Q: What does r2SCAN+U give for CrBiCa2O6 (space group P2_1/m) (at 600 kelvin)?
A: The median heat-carrier MFP is 15 nm, the v_median of heat-carrying phonons is 3.2 km/s and the κ-weighted median phonon relaxation time is 3.6 ps.

Q: What does r2SCAN give for CdAs2O6 (space group P-31m)?
A: The vibrational frequency with the highest IR intensity is 534 1/cm, the IR intensity of the most intense mode is 2984 km/mol, the combined IR intensity of all vibrational modes is 5951 km/mol and the wavenumber of the highest-lying longitudinal polar phonon is 773 1/cm.

Task: estimate the r2SCAN result for In2La2Ba (space group P4/mbm).
Answer: average spin moment per La atom including induced moments 0.15 Bohr magnetons

Task: estimate the r2SCAN result for Zr5Si3 on Si(111), with segregated Ba.
Answer: specific interface energy γ_i 0.90 J m⁻²

Q: What does r2SCAN+rVV10 give for Dy3SmTl4S8 (space group R-3m)?
A: The ab-plane hole mass is 0.58 mₑ and the hole effective mass along c is 0.20 mₑ.

Q: What does r2SCAN+rVV10 with HSE06 band edges give for the CuBSe2(110)/cesium oxide (0001) heterojunction?
A: The VBO (film relative to the substrate) is -0.94 eV and the CBO (film relative to the substrate) is -0.87 eV.

Task: estimate the r2SCAN result for ZnMn2N (space group C2/m).
Answer: formation energy -0.38 eV/atom

Task: estimate the r2SCAN result for KYZnBr6 (space group P-31c).
Answer: r2SCAN band gap before spin-orbit correction 4.01 eV

Task: estimate the BEEF-vdW result for ScRu2Ga (space group Fm-3m).
Answer: average volume per atom 15.3 Å^3/atom

Task: estimate the r2SCAN+rVV10 result for the silicon(100)/tetragonal hafnium oxide (001) interface.
Answer: work of separation 1.36 J m⁻², closest atomic contact across the interface 1.71 Å and potential step due to the interface dipole 0.497 eV

Task: estimate the r2SCAN+rVV10 result for AgCm2Cl8 (space group C2/m).
Answer: μ_Ag -0.34 Bohr magnetons and magnetic moment per Cm site 6.70 Bohr magnetons

Task: estimate the r2SCAN+rVV10 result for Ca4SbI5 (space group C2/m).
Answer: m_e* 0.47 mₑ

Q: What does r2SCAN give for Al2PdSr2 (space group C2/c)?
A: The average volume per atom is 27.1 Å^3/atom.

Q: What does r2SCAN give for BiAu (space group Cmcm)?
A: The formation energy is 0.00 eV/atom.

Task: estimate the r2SCAN with HSE06 band edges result for a vacancy on the O sublattice in MgLa2GeO6 (space group R-3).
Answer: ZPL for capture of a valence-band hole (initial charge state 0) 3.26 eV, relaxation energy for hole capture in charge state 0 1.42 eV, mean phonon energy ħω for hole capture at q = 0 49 meV, lower bound on the HR factor for hole capture at charge 0 28.8, ΔE_b (classical, nonradiative hole capture, q = 0) 0.60 eV and peak emission energy E_em for hole capture at charge 0 (if radiative) 1.85 eV

Q: What does HSE06 give for PaCs2F7 (space group C2/c)?
A: The ε_inf is 2.40, the index of refraction is 1.55, the birefringence is 0.007, the below-gap reflectance is 0.046 and the electronic polarizability is 14.0 Å³ per formula unit.

Task: estimate the r2SCAN result for ZnCuPt (space group Imm2).
Answer: V_zz at the Cu nucleus 1.49 ×10²¹ V/m², EFG asymmetry parameter η at the Cu site 0.75, modulus of the copper nuclear quadrupole coupling e²Qq/h 7.91 MHz, highest Cu NQR frequency 4.31 MHz, V_zz at the Zn nucleus 3.12 ×10²¹ V/m² and EFG asymmetry parameter η at the Zn site 0.06

Q: What does r2SCAN+rVV10 give for C12H11CuIN3S2 (space group P-1)?
A: The average volume per atom is 12.5 Å^3/atom.

Task: estimate the r2SCAN with HSE06 band edges result for Os3Co in contact with amorphous silica (remark: a learned potential made the glass; doubtful).
Answer: p-type Schottky barrier height 4.689 eV

Task: estimate the rev-vdW-DF2 result for ordered Ge0.5Sn0.5STe (space group P-3m1) (keeping the HfSnS2Te2 lattice).
Answer: optical reflectivity at a wavelength of 589 nm 47.00 %, real refractive index (589 nm) 2.647, extinction coefficient at 589 nm 2.584, real refractive index (193 nm) 1.277 and extinction coefficient at 193 nm 1.796

Q: What does r2SCAN+rVV10 give for CuSbTe (space group C2/m)?
A: The σ_abs/V for a small spherical nanoparticle in water at λ = 400–700 nm is 9.5 μm²/μm³ and the σ_abs/V for a small spherical nanoparticle in water at λ = 700–1350 nm is 1.9 μm²/μm³.

Q: What does r2SCAN give for L21 InZrPd2?
A: The formation energy is -0.75 eV/atom.

Task: estimate the PBEsol+DMFT result for BaCr3O4 (space group Cmmm) (remark: not the ground state).
Answer: largest long-lived d-shell local moment in the paramagnetic state 3.850 Bohr magnetons and maximum equal-time d-shell moment 3.916 Bohr magnetons

Q: What does r2SCAN give for Co4Y3Ge4 (space group I-43m)?
A: The ⟨V_Bader⟩(Y) is 16.1 Å³, the ⟨V_Bader⟩(Co) is 13.9 Å³ and the ⟨V_Bader⟩(Ge) is 21.3 Å³.